Calculated properties

LaP6N12H4 (space group Aem2)
functional: DFT-r2SCAN
5d-projected electron count per La site in the occupied bands: 1.5
mean energy of the filled lanthanum 5d states measured from the valence band edge: -3.88 eV
4f-projected electron count per La site in the occupied bands: 0.2
mean energy of the filled lanthanum 4f states measured from the valence band edge: -2.94 eV
3p-projected electron count per P site in the occupied bands: 1.1
mean energy of the filled phosphorus 3p states measured from the valence band edge: -10.17 eV

Ca3MnNi8 (space group R3m)
functional: DFT-r2SCAN
3d-projected electron count per Mn site in the occupied bands: 5.5
barycentre of the filled part of the Mn 3d band referenced to the Fermi energy: -3.35 eV
3d-projected electron count per Ni site in the occupied bands: 9.0
barycentre of the filled part of the Ni 3d band referenced to the Fermi energy: -1.81 eV

Fe2BiBa3O8 (space group P-3m1)
functional: r2SCAN+U
3d-projected electron count per Fe site in the occupied bands: 5.8
mean energy of the filled iron 3d states measured from the valence band edge: -4.77 eV
2p-projected electron count per O site in the occupied bands: 5.2
mean energy of the filled oxygen 2p states measured from the valence band edge: -2.18 eV

PtRhLa3 (space group P21/m)
functional: DFT-r2SCAN
5d-projected electron count per Pt site in the occupied bands: 8.9
barycentre of the filled part of the Pt 5d band referenced to the Fermi energy: -3.45 eV

KPbVO5 (space group C2/c)
functional: DFT-r2SCAN
3p-projected electron count per K site in the occupied bands: 6.0
mean energy of the filled potassium 3p states measured from the valence band edge: -10.46 eV
6s-projected electron count per Pb site in the occupied bands: 0.9
mean energy of the filled lead 6s states measured from the valence band edge: -6.69 eV
6p-projected electron count per Pb site in the occupied bands: 0.8
mean energy of the filled lead 6p states measured from the valence band edge: -3.26 eV

PtTiHf2N (space group P4/mmm)
functional: DFT-r2SCAN
5d-projected electron count per Hf site in the occupied bands: 2.8
barycentre of the filled part of the Hf 5d band referenced to the Fermi energy: -2.90 eV
3d-projected electron count per Ti site in the occupied bands: 2.7
barycentre of the filled part of the Ti 3d band referenced to the Fermi energy: -2.15 eV
5d-projected electron count per Pt site in the occupied bands: 8.8
barycentre of the filled part of the Pt 5d band referenced to the Fermi energy: -3.71 eV

VPb2F8 (space group C2/m)
functional: r2SCAN+U
6s-projected electron count per Pb site in the occupied bands: 1.9
mean energy of the filled lead 6s states measured from the valence band edge: -4.97 eV
6p-projected electron count per Pb site in the occupied bands: 0.6
mean energy of the filled lead 6p states measured from the valence band edge: -4.14 eV
3d-projected electron count per V site in the occupied bands: 2.7
mean energy of the filled vanadium 3d states measured from the valence band edge: -3.98 eV

SnCrLaSrO6 (space group Pc)
functional: r2SCAN+U
5d-projected electron count per La site in the occupied bands: 1.2
mean energy of the filled lanthanum 5d states measured from the valence band edge: -3.31 eV
4f-projected electron count per La site in the occupied bands: 0.2
mean energy of the filled lanthanum 4f states measured from the valence band edge: -2.48 eV
3d-projected electron count per Cr site in the occupied bands: 4.1
mean energy of the filled chromium 3d states measured from the valence band edge: -2.21 eV

AuLa6Si2 (space group Immm)
functional: DFT-r2SCAN
5d-projected electron count per La site in the occupied bands: 2.2
barycentre of the filled part of the La 5d band referenced to the Fermi energy: -1.46 eV
4f-projected electron count per La site in the occupied bands: 0.1
barycentre of the filled part of the La 4f band referenced to the Fermi energy: -1.24 eV
5d-projected electron count per Au site in the occupied bands: 9.5
barycentre of the filled part of the Au 5d band referenced to the Fermi energy: -4.66 eV

OsOCl4 (space group P21/c)
functional: r2SCAN+rVV10
5d-projected electron count per Os site in the occupied bands: 5.5
mean energy of the filled osmium 5d states measured from the valence band edge: -4.96 eV
2p-projected electron count per O site in the occupied bands: 4.3
mean energy of the filled oxygen 2p states measured from the valence band edge: -5.66 eV
3p-projected electron count per Cl site in the occupied bands: 5.2
mean energy of the filled chlorine 3p states measured from the valence band edge: -2.67 eV

WNbRbO6 (space group Imma)
functional: DFT-r2SCAN
4p-projected electron count per Rb site in the occupied bands: 6.0
mean energy of the filled rubidium 4p states measured from the valence band edge: -9.07 eV
4d-projected electron count per Nb site in the occupied bands: 2.5
mean energy of the filled niobium 4d states measured from the valence band edge: -3.35 eV
5d-projected electron count per W site in the occupied bands: 3.0
mean energy of the filled tungsten 5d states measured from the valence band edge: -4.17 eV

Ni4MnGe (space group C2/m)
functional: DFT-r2SCAN
3d-projected electron count per Mn site in the occupied bands: 5.7
barycentre of the filled part of the Mn 3d band referenced to the Fermi energy: -2.97 eV
3d-projected electron count per Ni site in the occupied bands: 8.9
barycentre of the filled part of the Ni 3d band referenced to the Fermi energy: -1.98 eV
4s-projected electron count per Ge site in the occupied bands: 1.5
barycentre of the filled part of the Ge 4s band referenced to the Fermi energy: -9.98 eV

Sc3Ni8Ir (space group R3m)
functional: DFT-r2SCAN
3d-projected electron count per Sc site in the occupied bands: 1.9
barycentre of the filled part of the Sc 3d band referenced to the Fermi energy: -2.41 eV
3d-projected electron count per Ni site in the occupied bands: 8.8
barycentre of the filled part of the Ni 3d band referenced to the Fermi energy: -2.06 eV
5d-projected electron count per Ir site in the occupied bands: 8.1
barycentre of the filled part of the Ir 5d band referenced to the Fermi energy: -2.57 eV

sodalite-type Li4Be3As3O12Cl
functional: DFT-r2SCAN
4s-projected electron count per As site in the occupied bands: 0.6
mean energy of the filled arsenic 4s states measured from the valence band edge: -8.05 eV
4p-projected electron count per As site in the occupied bands: 1.2
mean energy of the filled arsenic 4p states measured from the valence band edge: -4.38 eV
2p-projected electron count per O site in the occupied bands: 5.0
mean energy of the filled oxygen 2p states measured from the valence band edge: -2.01 eV

UCrCsO6 (space group P21/c)
functional: r2SCAN+U
5f-projected electron count per U site in the occupied bands: 2.5
mean energy of the filled uranium 5f states measured from the valence band edge: -2.29 eV
2p-projected electron count per O site in the occupied bands: 4.6
mean energy of the filled oxygen 2p states measured from the valence band edge: -2.98 eV

Ba4IrSn (space group C2/c)
functional: DFT-r2SCAN
5p-projected electron count per Ba site in the occupied bands: 6.0
barycentre of the filled part of the Ba 5p band referenced to the Fermi energy: -14.24 eV
5d-projected electron count per Ir site in the occupied bands: 8.8
barycentre of the filled part of the Ir 5d band referenced to the Fermi energy: -2.05 eV
5s-projected electron count per Sn site in the occupied bands: 1.7
barycentre of the filled part of the Sn 5s band referenced to the Fermi energy: -6.58 eV